r²SCAN+rVV10 predicts that SrCaBi (#129) has a unit cell volume (6 atoms) of 212.5 Å³.
DFT-PBEsol predicts that MgHfN2 (Pnma) has a cell volume V of 205.5 Å³, a number of atoms in the cell of 16 and a volume per atom of 12.84 Å³.
LAK gives WC-type tantalum monocarbide a volume of the unit cell (Z = 1) of 23.58 Å³.
PET-MAD-S 1.6 (machine-learned potential) predicts that PbSnSeTe (#160) has a unit cell volume (hexagonal axes, 12 atoms) of 376.0 Å³ and a volume per atom of 31.34 Å³.
Stillinger-Weber (force field) gives Hg4STe2Se (#8) a unit cell volume of 478.3 Å³, a number of formula units Z of 2 and a volume per atom of 29.90 Å³.
PET-MAD-S 1.6 (machine-learned potential) gives Mg4ClF7 (#6) a unit cell volume (12 atoms) of 164.5 Å³.
LAK predicts that Li3BiSe3 (#161) has a unit cell volume (hexagonal axes) of 1011 Å³ and a number of atoms in the cell of 42.
r²SCAN+SOC gives CaYPt4Zn2 (P-6m2) a unit cell volume of 150.0 Å³ and a number of atoms in the cell of 8.